With r2SCAN+rVV10, we obtain for a cubic CsF(110)/cubic CdS(110) stack, fit 2 a work of separation of 0.712 J/m², a shortest distance across of 2.27 Å and an interface dipole of -2.74 eV.

With r2SCAN+SOC, we obtain for MoTa8W3 (Immm) (under 4 GPa) a volume of 17 Å³/atom.

With r2SCAN, we obtain for LiMgRbTe2 (I-4m2) a lattice constant a of 4.590 Å, a lattice constant c of 15.33 Å, a density of 3.824 g/cm³ and a mean distance to the nearest neighbour of 3.033 Å.

With r2SCAN, we obtain for type-II clathrate NaSi17 a nearest neighbours (Si–Si) of 2.34 Å and a nearest neighbours (Na–Si) of 3.91 Å.

Calculations on amorphous Ge38Sb29Se33 with r2SCAN+rVV10 (remark: a learned potential made the glass; this method failed its lab check; its conductivities tend to be low) yield a Allen-Feldman thermal conductivity (100 K) of 0.164 W/(m K), a Allen-Feldman thermal conductivity (150 K) of 0.174 W/(m K), a Allen-Feldman thermal conductivity (200 K) of 0.177 W/(m K), a Allen-Feldman thermal conductivity (250 K) of 0.179 W/(m K), a Allen-Feldman thermal conductivity (400 K) of 0.182 W/(m K) and a Allen-Feldman thermal conductivity (500 K) of 0.182 W/(m K).

Calculations on K2AgBaBr5 (Cmc21) with r2SCAN+rVV10 yield an energy above hull of 50 meV/atom, a cohesive energy of 3.41 eV/atom and a density of 4.00 g/cm³.

With r2SCAN, we obtain for NaO2Tl (R-3m) a magnetic moment of 0.0 μB/atom.

With r2SCAN, we obtain for Be4ReV (F-43m) a volume of 10 Å³/atom.

With r2SCAN, we obtain for Co2Ti2Zn (P4/mbm) an interband ε2 (3 eV) of 22 and an interband ε2 (5 eV) of 8.1.

With HSE12, we obtain for MgRh4Sr (F-43m) (remark: doubtful: the average over energy may be far from the value at the Fermi level itself, and can even change the other way) a density of states within about 0.4 eV of the Fermi level of 0.562 states/eV per atom.

Calculations on NiO2Pt(01-18) surface (R-3m) (slab: large) with r2SCAN yield an adsorption energy of H2O by r2SCAN of -1.61 eV, an adsorption energy of NH3 by r2SCAN of -2.09 eV and an adsorption energy of H2O less that of NH3 by r2SCAN of 0.48 eV.

Calculations on Cd2SeSnTe2 (Immm) with r2SCAN yield a calculated band gap of 0.0 eV.